Computed values

Calculations on Mg3Zn3SeTe5 (P3m1) with r²SCAN yield a unit cell volume of 360.5 Å³ and a number of formula units Z of 1.

Calculations on BaHfO2 (R3m) with SevenNet-0 (machine-learned potential) yield a unit cell volume (hexagonal axes, 12 atoms) of 246.1 Å³.

Calculations on C15 ScIr2 with RPBE yield a unit cell volume (Z = 8) of 412.3 Å³.

Calculations on ZrSn2Se4 (Pbam) with r2SCAN+rVV10 yield a unit cell volume (14 atoms) of 399.0 Å³.